DFT results

Compound & Symmetry & System & Method & Remark & Result \\
\hline
Tl3ClBr2 & P-3m1 & - & DFT-r2SCAN & doubtful & mean electron mass 0.33 m_e \\
a-Ta18.6Zr9.9Ba2.5O68.9 & - & - & r²SCAN+rVV10 & a learned potential made the glass & density 7.13 g/cm³ \\
Sr3MnGe2O9 & P-3m1 & - & DFT-r2SCAN & - & volume 11 Å³/atom \\
Nb2IrCu & P4/mmm & - & SevenNet-0 (machine-learned potential) & doubtful: it relaxed to a cell whose proportions differ from the given one's by over 8% & elastic constant C44 65.24 GPa; Poisson's ratio (Hill average) 0.416; longitudinal speed of sound in a polycrystal 3.619 km/s; transverse speed of sound in a polycrystal 1.369 km/s; elastic Debye temperature 184.8 K \\
TaNbNi & Fmmm & - & DFT-r2SCAN & - & states at Fermi level with spin-orbit coupling 1.04 per eV per atom; cohesive energy with spin-orbit coupling 6.36 eV/atom \\
Ca5Si2O8(CO3) & P21/c & As incorporated on the Si sublattice, site 4e at 0.1 0.25 0.03, in the growth that favours it most & r²SCAN with HSE06 band edges & further charges may be stable & formation energy with Fermi level at valence band top (charge +1) -2.88 eV \\
BaTiSe3 & P63/mmc & electrons & r²SCAN + spin-orbit coupling & The undoped crystal's own electrons and holes change the coefficient by 10 μV/K or more up to 10²⁰ per cm³ at 300 K, up to 10²¹ at 600 K and up to 10²¹ at 900 K, and the second set's often at heavier doping and lower temperature too. Those values, of which some even have their sign reversed, hang on the overlap, and on giving electrons and holes the same relaxation time. r2SCAN can close a real gap. HSE06 gives these bands no gap & highest power factor over relaxation time (300 K) 3.1 ×10¹⁰ W/(m K² s); highest power factor over relaxation time (600 K) 3.4 ×10¹⁰ W/(m K² s); highest power factor over relaxation time (900 K) 1.4 ×10¹⁰ W/(m K² s) \\
RbK2(CO3)2 & R-3m & - & DFT-r2SCAN & - & mean Bader charge (Rb) 0.90 e; mean Bader charge (K) 0.88 e; mean Bader charge (C) 2.38 e; mean Bader charge (O) -1.24 e \\
C6H4Cl2CuN2S & P21/m & - & r²SCAN+rVV10 & - & quadrupole coupling size (N) 2.15 MHz; highest NQR line (N) 2.12 MHz; field gradient Vzz (S) 20.9 ×10²¹ V/m²; field gradient's asymmetry (S) 0.25; quadrupole coupling size (S) 35.0 MHz; highest NQR line (S) 17.7 MHz \\
RhPtZn6 & Pmm2 & - & DFT-r2SCAN & - & elastic constant (C44) 31.0 GPa; elastic constant (C55) 52.6 GPa; elastic constant (C66) 32.2 GPa \\
Ca3Ni4Si2 & C2/m & - & DFT-r2SCAN & - & absorption of a small sphere in water (400 to 700 nm) 23 μm²/μm³; absorption of a small sphere in water (700 to 1350 nm) 5.2 μm²/μm³ \\
zircon (ZrSiO4) & - & N incorporated on the O sublattice next to N incorporated on the O sublattice & PBE0 & the host may rearrange around N_O–N_O(+3) & binding energy (positive if they attract) (N_O(+1) + N_O(+2) → N_O–N_O(+3)) 3.64 eV \\